Calculated properties

HSE06 hybrid DFT predicts that La2ZnRuO6 (P21/m) has a calculated least direct gap of 1.86 eV.